At the r2SCAN meta-GGA level, orthorhombic perovskite CaRuO₃ shows a Curie temp. of 488 K, a T_MFA of 674 K, a Weiss temperature of 674 K and a bandwidth of spin-wave excitations of 350 meV. Experimentally, it has a Curie-Weiss temperature of -138 K (perovskite). According to r2SCAN meta-GGA, orthorhombic Ba₂LaF₈ (Immm) has a Curie temp. of 20 K, a T_MFA of 75 K, a Weiss temperature of 75 K and a bandwidth of spin-wave excitations of 148 meV. At the r2SCAN meta-GGA level, Ni3Rh4 (Immm) shows a Curie temp. of 848 K, a T_MFA of 1140 K, a Weiss temperature of 1090 K and a bandwidth of spin-wave excitations of 1140 meV. At the r2SCAN meta-GGA level, tetragonal V₃Ru₂Rh (P4/mmm) shows a Curie temp. of 607 K, a T_MFA of 719 K, a Weiss temperature of 719 K and a bandwidth of spin-wave excitations of 612 meV. According to r2SCAN meta-GGA, orthorhombic ScMgCo (Cmcm) has a Curie temp. of 521 K, a T_MFA of 791 K, a Weiss temperature of 791 K and a bandwidth of spin-wave excitations of 976 meV. According to r2SCAN+U, ZnSnVF6 (P-31c) has a Curie temp. of 0.90 K, a T_MFA of 1.1 K, a Weiss temperature of 1.1 K, a bandwidth of spin-wave excitations of 0.29 meV, a spin-wave exchange stiffness D of 1.5 meV Å² and an exchange stiffness constant Aex of 0.01 pJ/m. According to r2SCAN+U, triclinic VOF₂ (P1) has a Curie temp. of 31 K, a T_MFA of 299 K, a Weiss temperature of 258 K and a bandwidth of spin-wave excitations of 242 meV. According to r2SCAN meta-GGA, monoclinic Ni₂Rh₃ (C2/m) has a Curie temp. of 452 K, a T_MFA of 615 K, a Weiss temperature of 610 K and a bandwidth of spin-wave excitations of 763 meV.